DFT results

crystal	symmetry	system	functional	remark	result
orthorhombic Co5RuTa2	No. 65	-	SevenNet-l3i5 (machine-learned potential)	-	shear modulus (Hill average) 61.85 GPa; Young's modulus (Hill average) 170.5 GPa; Poisson's ratio (Hill average) 0.379; longitudinal speed of sound in a polycrystal 5.036 km/s; transverse speed of sound in a polycrystal 2.227 km/s; elastic Debye temperature 321.5 K
monoclinic Ca2Cu2HfS5	No. 12	-	r²SCAN	-	isochoric specific heat at 298 K 0.421 J/(g K)
rhombohedral GaInO4Zn	No. 160	bismuth substitutional on indium (Bi(In))	r2SCAN with HSE06 band edges	further charges may be stable	transition level above valence band (+2/+1) 1.42 eV; transition level below conduction band (+2/+1) 1.59 eV; transition level above valence band (+1/0) 1.63 eV; transition level below conduction band (+1/0) 1.38 eV
monoclinic Hf4SSe3Te4	No. 6	neutral sulfur-on-tellurium antisite (S(Te)) (site 4 of 4), supercell size: 24 atoms	rVV10	-	density of states within about 0.4 eV of the Fermi level 0.190 states/eV per atom
rhombohedral Cl8PuTlZn2	No. 148	-	r2SCAN+U	-	field gradient Vzz (Tl) 4.02 ×10²¹ V/m²; field gradient's asymmetry (Tl) 0.05; field gradient Vzz (Zn) -4.81 ×10²¹ V/m²; field gradient's asymmetry (Zn) 0.04; quadrupole coupling size (Zn) 14.2 MHz; highest NQR line (Zn) 4.25 MHz
orthorhombic NbPdWZr	No. 71	uniaxial [010] strain of -2%	PBEsol	-	volume 16.8 Å³ per atom
tetragonal BiLaSe	No. 139	-	r2SCAN+rVV10	-	mean Bader basin volume (La) 22.6 Å³; mean Bader basin volume (Bi) 32.5 Å³; mean Bader basin volume (Se) 32.9 Å³
WMoSi4	C2/m	-	r²SCAN	-	bulk modulus 227 GPa